DFT results

1. Ra3Np2N6 in #139, 237Np Mössbauer spectroscopy: r2SCAN isomer shift against NpAl2 (Np) -52 mm/s
2. Tl2Np2PuS6 in #12, 237Np Mössbauer spectroscopy: r2SCAN+rVV10 isomer shift against NpAl2 (Np) 12 mm/s
3. K2PaNpSe4 in #10, 237Np Mössbauer spectroscopy: r2SCAN+rVV10 isomer shift against NpAl2 (Np) 22 mm/s
4. Sr2ScNpO6 in P21/c, 237Np Mössbauer spectrum: r2SCAN isomer shift against NpAl2 (Np) -40 mm/s
5. GdNpO4 in P4/mmm, 237Np Mössbauer spectrum: r2SCAN isomer shift against NpAl2 (Np) -29 mm/s